Calculated properties

crystal & space group & method & result \\
\hline
TlCeSe2 & R-3m & r²SCAN+rVV10 & electrons per atom (filled shells, Tl 6s) 1.9; band centre from the valence band top (filled shells, Tl 6s) -5.14 eV; electrons per atom (filled shells, Tl 6p) 0.9; electrons per atom (filled shells, Ce 5d) 1.7; electrons per atom (filled shells, Ce 4f) 1.2; band centre from the valence band top (filled shells, Ce 4f) -0.23 eV \\
α-terbium disilicate & - & DFT-r2SCAN & electrons per atom (filled shells, Tb 5d) 1.1; band centre from the valence band top (filled shells, Tb 5d) -3.16 eV; electrons per atom (filled shells, Si 3p) 0.9; band centre from the valence band top (filled shells, Si 3p) -4.29 eV; electrons per atom (filled shells, O 2p) 5.0; band centre from the valence band top (filled shells, O 2p) -2.65 eV \\
La2ScGe2 & P4/mbm & DFT-r2SCAN & electrons per atom (filled shells, La 5d) 2.2; band centre from the Fermi level (filled shells, La 5d) -1.87 eV; electrons per atom (filled shells, La 4f) 0.1; band centre from the Fermi level (filled shells, La 4f) -1.42 eV; electrons per atom (filled shells, Sc 3d) 1.6; band centre from the Fermi level (filled shells, Sc 3d) -1.25 eV \\
ZnScInS4 & No. 74 & DFT-r2SCAN & electrons per atom (filled shells, Zn 3d) 10; band centre from the valence band top (filled shells, Zn 3d) -6.18 eV; electrons per atom (filled shells, Sc 3d) 1.5; electrons per atom (filled shells, In 5s) 0.9; band centre from the valence band top (filled shells, In 5s) -6.15 eV; electrons per atom (filled shells, In 5p) 1.6 \\